DFT results

Calculations on Zn2TiO4 [P4322] with DFT (r2SCAN) yield a specific heat (300 K) of 0.573 J g⁻¹ K⁻¹.